Simulation summary

Crystal	Space group	Functional	Largest sphere-integrated spin magnetisation [μB]
AgFe2Hf3	P4/mmm	r2SCAN meta-GGA	1.46